Calculated properties

formula & symmetry & experiment & method & result \\
\hline
Na$_2$BaAl$_4$Si$_4$O$_{16}$ & Iba2 & Na2BaAl4Si4O16 (banalsite, Ibam): density = 3.073 g/cm³ (calculated from X-ray cell) & r²SCAN & energy above the convex hull 0.0 meV per atom; cohesive energy of the solid 6.19 eV/atom; mass density 3.07 g/cc \\
Pt5Au3Zn4 & P2/m & - & r²SCAN & V/N 15.2 A^3/atom \\
Mn$_2$Ru$_3$Ga & Cmmm & - & r²SCAN & elastic modulus c$_{11}$ 393 GPa; elastic modulus c$_{12}$ 81.4 GPa; elastic modulus c$_{13}$ 168 GPa; elastic modulus c$_{22}$ 392 GPa; elastic modulus c$_{23}$ 166 GPa; elastic modulus c$_{33}$ 306 GPa \\
ScNiC2 & P4/nmm & - & GGA-PBEsol & V/N 10.0 A^3/atom \\